{"formula": "CoPd₃Al₆", "sg": "P3m1", "xc": "DFT (r2SCAN)", "energy above hull [meV/atom]": 39, "cohesive energy [eV/atom]": 4.54, "states at Fermi level [per eV per atom]": 0.31, "unenhanced Sommerfeld coefficient [mJ/(mol K²)]": 7.3, "density [g/cm³]": 5.88}